At the vdW-DF-C09 level, CdRhBr6 [R-3] shows a volume of the unit cell (hexagonal axes, Z = 3) of 597.8 Å³.

At the HSE06 level, CrNb2CN2 [#139] shows a unit cell volume of 124.3 Å³ and a number of atoms in the cell of 12.

At the PBE level, Hf2SnSiO8 [#71] shows a volume of the conventional unit cell of 548.1 Å³, a number of atoms in the cell of 48 and a volume per atom of 11.42 Å³.

At the r2SCAN level, the zirconium indium nitride Zr2InN [#194] shows a unit cell volume (Z = 2) of 139.8 Å³ and a volume per atom of 17.47 Å³.

According to r2SCAN, the zirconium niobium oxide ZrNb3O6 [#182] has a cell volume (20 atoms) of 240.6 Å³.

At the r2SCAN level, MnPd2 [Pnma] shows a unit cell volume of 178.2 Å³ and a number of formula units Z of 4.

At the rVV10 level, VTeCl [#12] shows a cell volume (Z = 4) of 271.5 Å³.

According to PBEsol, the zirconium nickel silicide ZrNiSi [#129] has a conventional cell volume of 88.88 Å³ and a number of atoms in the cell of 6.

According to r2SCAN, Ca8Pd [Fm-3m] has a unit cell volume (36 atoms) of 1429 Å³.

According to r2SCAN, the Pt-Ni-Zn compound PtNiZn3 [#15] has a cell volume V of 262.6 Å³ and a number of formula units Z of 4.

At the SCAN level, the aluminum antimonide AlSb shows a unit cell volume (8 atoms) of 235.2 Å³ and a volume per atom of 29.40 Å³.

At the r2SCAN+rVV10 level, Ti(IO3)4 [#2] shows a volume of the unit cell of 246.8 Å³ and a number of atoms in the cell of 17.

At the r2SCAN level, the silver bismuth palladium oxide Ag2Bi2PdO6 [#12] shows a unit cell volume of 383.0 Å³ and a number of atoms in the cell of 22.

At the PET-OMAD-S (machine-learned potential) level, the gallium aluminum phosphide GaAl2P3 [#156] shows a unit cell volume (Z = 1) of 122.1 Å³.

At the r2SCAN level, the copper titanium oxide Cu2TiO4 [#227] shows a conventional cell volume of 587.9 Å³ and a number of formula units Z of 8.

At the r2SCAN level, Nb4MoS8 [P63/mmc] shows a cell volume (Z = 2) of 478.1 Å³.